DFT results

crystal; space group; method; result; expt.
copper dialuminide (CuAl2); Pnma; r²SCAN; "hull distance 115 meV per atom; E_coh per atom 3.79 eV per atom; density of states at the Fermi level 0.27 per eV per atom; band value of the electronic specific heat coefficient 1.92 mJ/(mol K²); density ρ 4.46 g cm⁻³"; CuAl2 (C16, I4/mcm): density 4.357 g/cm³
BaPd2PtAs2; I4/mmm; r²SCAN; "hull distance 84 meV per atom; E_coh per atom 4.32 eV per atom; density of states at the Fermi level 0.41 per eV per atom; band value of the electronic specific heat coefficient 5.82 mJ/(mol K²); density ρ 8.26 g cm⁻³; formation enthalpy with spin-orbit coupling -0.694 eV per atom"; -
Ni2Se; Cmcm; PBEsol+DMFT; Sommerfeld constant 12.363 mJ/(mol K²); -
Fe2Ge; P-3m1; r²SCAN; "hull distance 107 meV per atom; E_coh per atom 4.36 eV per atom; density of states at the Fermi level 0.60 per eV per atom; band value of the electronic specific heat coefficient 4.23 mJ/(mol K²); density ρ 8.29 g cm⁻³"; -
YCuO3; R-3c; PBEsol+DMFT; Sommerfeld constant 4.210 mJ/(mol K²); -
Au2Al; Fm-3m; r²SCAN; "wavenumber of the lowest-lying optical phonon at the Brillouin zone centre (negative if imaginary) 98.85 cm⁻¹; linear CTE α_avg (300 K) 15.06 ppm/K; Grüneisen γ(300 K) 2.495; constant-pressure heat capacity (Cp) at 300 K 74.16 J/(mol K); standard entropy at 298.15 K 127.47 J/(mol K)"; -
Cu7Be6; R-3m; r²SCAN, harmonic; "band-edge frequency ratio f_upper/f_lower of the first phononic bandgap calculated with r2SCAN (1 if no gap exists) 1.19; r2SCAN ZPE 58.4 meV per atom; phonon entropy at 298 K calculated with r2SCAN 285 J/(mol K)"; -
Sr2MgAlN3; P2_1/c; PET-MAD, harmonic, on a structure that the potential relaxed and DFT didn't; "upper-to-lower edge frequency ratio of the lowest phonon band gap (machine-learning potential, 1 if no gap) 1.05; zero-point energy from a machine-learned potential 62.4 meV per atom; vibrational contribution to the entropy at T = 298 K (ML potential) 143.5 J/(mol K)"; -
Ba2Mg(BO3)2; R-3m; a learned potential, harmonic, at constant volume, on a structure that the potential relaxed and DFT didn't; harmonic heat capacity at 298 K by a learned potential 187 J/(mol K); -
MgPd3Cu2; P-3m1; r²SCAN; "hull distance 0.0 meV per atom; E_coh per atom 4.01 eV per atom; density of states at the Fermi level 0.21 per eV per atom; band value of the electronic specific heat coefficient 2.94 mJ/(mol K²); density ρ 9.41 g cm⁻³"; -
Sc5Sn2Si2; Cmce; r²SCAN; "hull distance 21 meV per atom; E_coh per atom 4.78 eV per atom; density of states at the Fermi level 0.35 per eV per atom; band value of the electronic specific heat coefficient 7.56 mJ/(mol K²); density ρ 4.46 g cm⁻³; formation enthalpy with spin-orbit coupling -0.782 eV per atom"; -
SrRuZnP; P4/nmm; r²SCAN; "hull distance 105 meV per atom; E_coh per atom 3.91 eV per atom; density of states at the Fermi level 0.44 per eV per atom; band value of the electronic specific heat coefficient 4.20 mJ/(mol K²); density ρ 5.35 g cm⁻³"; -
PdCo6; C2/m; PBEsol+DMFT; Sommerfeld constant 105.35 mJ/(mol K²); -
MgCrPd6; P4/mmm; r²SCAN; "hull distance 0.0 meV per atom; E_coh per atom 4.04 eV per atom; density of states at the Fermi level 0.98 per eV per atom; band value of the electronic specific heat coefficient 18.48 mJ/(mol K²); density ρ 9.92 g cm⁻³"; -
Zr2Si2SeS; P4mm; r²SCAN; "hull distance 10 meV per atom; E_coh per atom 5.64 eV per atom; density of states at the Fermi level 0.10 per eV per atom; band value of the electronic specific heat coefficient 1.38 mJ/(mol K²); density ρ 5.40 g cm⁻³"; -
Ca3Ir4Si4; I-43m; r²SCAN; "hull distance 0.0 meV per atom; E_coh per atom 5.82 eV per atom; density of states at the Fermi level 0.46 per eV per atom; band value of the electronic specific heat coefficient 11.8 mJ/(mol K²); density ρ 8.14 g cm⁻³; formation enthalpy with spin-orbit coupling -0.953 eV per atom"; -